Calculated properties

With r²SCAN, we obtain for AgAl3As2Se2 (space group P-4m2) an ordinary refractive index of 2.649 and a refractive index n_c (E ∥ c) of 2.671.

Calculations on ordered MgSe0.75S0.25 (space group Pmn21) with r2SCAN and r2SCAN+rVV10 yield a refractive index for light polarized along the a axis of 2.024, a n (E ∥ b) of 2.023 and a refractive index n_c (E ∥ c) of 2.048.

With r²SCAN, we obtain for Ca11Al14O32 (space group C2) a n (E ∥ b) of 1.601.

Calculations on CuH10C10P2O2I (space group C2) with r²SCAN yield a RI for light linearly polarised in the direction θ = 24° (from z), φ = 0° (from x) of 1.717, a n (E ∥ b) of 1.907 and a RI for light linearly polarised in the direction θ = 66° (from z), φ = 180° (from x) of 1.997.

With r²SCAN, we obtain for BaLaScO4 (space group I4mm) an ordinary refractive index of 2.092 and a refractive index n_c (E ∥ c) of 2.150.

With r²SCAN, we obtain for ordered Mg0.25Cd0.75Te (space group Amm2) a refractive index for light polarized along the a axis of 2.597, a n (E ∥ b) of 2.589 and a refractive index n_c (E ∥ c) of 2.589.

Calculations on RuAsP (space group Pmn21) with r²SCAN yield a refractive index for light polarized along the a axis of 4.020, a n (E ∥ b) of 4.374 and a refractive index n_c (E ∥ c) of 4.562.

With r²SCAN, we obtain for ZnAl2Te2Se2 (space group P1) a RI for light linearly polarised in the direction θ = 83° (from z), φ = 179° (from x) of 2.543, a RI for light linearly polarised in the direction θ = 54° (from z), φ = 85° (from x) of 2.557 and a RI for light linearly polarised in the direction θ = 37° (from z), φ = −82° (from x) of 2.603.

With r²SCAN, we obtain for Ti2FeNiSb2 (space group R3m) an ordinary refractive index of 4.524 and a refractive index n_c (E ∥ c) of 4.490.